| compound | method | remark | result |
|---|---|---|---|
| F-43m ZnS(100)/Fm-3m BaSe(100) | r2SCAN+rVV10 with HSE06 band edges | - | valence band step from BaSe to ZnS 0.13 eV; conduction band step from BaSe to ZnS 0.86 eV |
| F-43m SiC(110)/F-43m BAs(110) | r2SCAN+rVV10 with HSE06 band edges | - | valence band step from BAs to SiC -0.89 eV; conduction band step from BAs to SiC -0.42 eV |
| F-43m TiCoSb(110)/P4_2/mnm SnO2(100) | r2SCAN+rVV10 with HSE06 band edges | - | valence band step from SnO2 to TiCoSb 2.53 eV; conduction band step from SnO2 to TiCoSb 1.08 eV |
| F-43m AlSb(110)/P-4m2 InGaSb2(112) [zincblende (110)] | r2SCAN+rVV10 with HSE06 band edges | not checked against measurements | valence band step from InGaSb2 to AlSb -0.62 eV; conduction band step from InGaSb2 to AlSb 0.82 eV |
| I-43d Bi4Si3O12(110)/P4/nmm CaHI(001) | r2SCAN+rVV10 with HSE06 band edges | - | valence band step from CaHI to Bi4Si3O12 -1.39 eV |
| I-42m Cu2HgSiTe4(001)/I4_1/amd Mg2NF(001) | r2SCAN+rVV10 with HSE06 band edges | - | valence band step from Mg2NF to Cu2HgSiTe4 1.30 eV; conduction band step from Mg2NF to Cu2HgSiTe4 -1.68 eV |
| P42/mnm TiO2(100) on Fm-3m LaP(100) | r2SCAN+rVV10 with HSE06 band edges | - | valence band step from LaP to TiO2 -3.23 eV; conduction band step from LaP to TiO2 0.07 eV |
| Fm-3m LaN(100)/Fm-3m Mg2Si(111) | r2SCAN+rVV10 with HSE06 band edges | - | valence band step from Mg2Si to LaN -0.98 eV; conduction band step from Mg2Si to LaN -0.88 eV |
| I-42d AgInS2(103) on I-42d CuGaTe2(103) | r2SCAN+rVV10 with HSE06 band edges | not checked against measurements | valence band step from CuGaTe2 to AgInS2 -1.01 eV; conduction band step from CuGaTe2 to AgInS2 -0.76 eV |
| P-3m1 SrMg2Sb2(0001)/I4/mmm Ca4P2O(110), lattice match 2 | r2SCAN+rVV10 with HSE06 band edges | - | valence band step from Ca4P2O to SrMg2Sb2 0.587 eV; conduction band step from Ca4P2O to SrMg2Sb2 -0.154 eV |
| P-42_1m BaSe3(100)/Pm-3m Mg3NF3(100) | r2SCAN+rVV10 with HSE06 band edges | - | valence band step from Mg3NF3 to BaSe3 1.02 eV; conduction band step from Mg3NF3 to BaSe3 -2.60 eV |
| P4/nmm LaOF(100) on P-4m2 AlGaAs2(100) [zincblende (110)], fit 4 | r2SCAN+rVV10 with HSE06 band edges | - | valence band step from AlGaAs2 to LaOF -2.62 eV; conduction band step from AlGaAs2 to LaOF 2.03 eV |
| F-43m AlP(100)/P4_2/nmc ZrO2(100), lattice match 2 | r2SCAN+rVV10 with HSE06 band edges | - | valence band step from ZrO2 to AlP 3.26 eV; conduction band step from ZrO2 to AlP -0.165 eV |
| Pmn2_1 Cu2MgSiS4(010)/I4/mcm BaTe2(100) | r2SCAN+rVV10 with HSE06 band edges | - | valence band step from BaTe2 to Cu2MgSiS4 -1.45 eV; conduction band step from BaTe2 to Cu2MgSiS4 0.58 eV |
| I4_1/a CaWO4(112)/P6_3mc CdS(11-20) | r2SCAN+rVV10 with HSE06 band edges | - | valence band step from CdS to CaWO4 -2.02 eV; conduction band step from CdS to CaWO4 1.37 eV |
| Fm-3m PbS(100)/Fm-3m K2PdCl6(100) | r2SCAN+rVV10 with HSE06 band edges | - | valence band step from K2PdCl6 to PbS 2.12 eV; conduction band step from K2PdCl6 to PbS 0.423 eV |
| P6_3mc PbI2(0001)/R3m InSe(0001) | r2SCAN+rVV10 with HSE06 band edges | - | valence band step from InSe to PbI2 -0.868 eV; conduction band step from InSe to PbI2 0.206 eV |
| I-42d AgInTe2(001)/F-43m CdTe(100), lattice match 2 | r2SCAN+rVV10 with HSE06 band edges | not checked against measurements | valence band step from CdTe to AgInTe2 0.35 eV; conduction band step from CdTe to AgInTe2 -0.14 eV |
| P-3m1 ZrS2(0001)/P2_1/c LaTaO4(011) | r2SCAN+rVV10 with HSE06 band edges | - | valence band step from LaTaO4 to ZrS2 1.63 eV; conduction band step from LaTaO4 to ZrS2 -1.70 eV |
| P-3m1 SrMg2Sb2(0001)/R-3m RbTmS2(0001) | r2SCAN+rVV10 with HSE06 band edges | 4f levels left out | valence band step from RbTmS2 to SrMg2Sb2 -0.93 eV; conduction band step from RbTmS2 to SrMg2Sb2 -2.82 eV |
| R-3c AlF3(11-20)/Cmc2_1 BaZnF4(010) | r2SCAN+rVV10 with HSE06 band edges | - | valence band step from BaZnF4 to AlF3 -0.542 eV; conduction band step from BaZnF4 to AlF3 3.04 eV |
| P-3m1 CaMg2Sb2(0001)/Cmc2_1 SrBi2Ta2O9(100) | r2SCAN+rVV10 with HSE06 band edges | - | valence band step from SrBi2Ta2O9 to CaMg2Sb2 3.27 eV; conduction band step from SrBi2Ta2O9 to CaMg2Sb2 0.71 eV |
| F-43m InP(110)/Cmcm NaAlF4(010) | r2SCAN+rVV10 with HSE06 band edges | - | valence band step from NaAlF4 to InP 4.27 eV; conduction band step from NaAlF4 to InP -3.64 eV |
| R-3 MgTiO3(0001)/P4_2/mnm MnO2(101) | r2SCAN+rVV10 with HSE06 band edges | - | valence band step from MnO2 to MgTiO3 0.63 eV; conduction band step from MnO2 to MgTiO3 4.12 eV |